DFT results

formula	symmetry	theory	remark	net moment [μB/formula unit]
triclinic GeCr₂VSe₂S₄	P1, No. 1	DFT (r2SCAN)	another spin order may be lower	7.48
monoclinic Tl₂Ag₂GeTe₄	P2/c, No. 13	r2SCAN+rVV10	-	0.00
tetragonal CsCa₂Cl₅	I4/mcm, No. 140	r2SCAN+rVV10	-	0.00
cubic LaIn₃	Pm-3m, No. 221	DFT (r2SCAN)	-	0.00
monoclinic Sr₃Ga₂O₆	P2₁, No. 4	HSE06+D3	-	0.00
rhombohedral SiTe₃	R3, No. 146	r2SCAN+rVV10	-	0.00
monoclinic Mg₂CdZn₂Te₅	C2, No. 5	hybrid DFT (HSE06)	-	0.00
monoclinic HoMoO₄Cl	C2/m, No. 12	DFT (r2SCAN)	4f moments left out	0.00